We ran r2SCAN on LaHfF7 (P21) and found that its stiffness matrix element C11 is 77.1 GPa, its stiffness matrix element C12 is 47.0 GPa, its stiffness matrix element C13 is 25.8 GPa, its stiffness matrix element C22 is 50.6 GPa, its stiffness matrix element C23 is 15.9 GPa and its stiffness matrix element C33 is 112 GPa. When tetragonal Sc5PSe4 (I4/m, No. 87) is calculated with r2SCAN, the stiffness matrix element C11 is 158 GPa, the stiffness matrix element C12 is 46.8 GPa, the stiffness matrix element C13 is 34.0 GPa, the stiffness matrix element C33 is 213 GPa, the stiffness matrix element C44 is 40.1 GPa and the stiffness matrix element C66 is 44.3 GPa. When monoclinic Pd4In (C2/m, No. 12) is calculated with r2SCAN (remark: elastically unstable), the stiffness matrix element C46 is -47.6 GPa. When monoclinic Zr4GeSb7 (Pm, No. 6) is calculated with r2SCAN, the stiffness matrix element C11 is 165 GPa, the stiffness matrix element C12 is 64.0 GPa, the stiffness matrix element C13 is 52.2 GPa, the stiffness matrix element C22 is 160 GPa, the stiffness matrix element C23 is 50.6 GPa and the stiffness matrix element C33 is 179 GPa.